| Compound | Space group | Functional | Calculated VBM–CBM gap [eV] |
|---|---|---|---|
| CoSrKH₆ | F4̄3m | HSE06 hybrid DFT | 4.37 |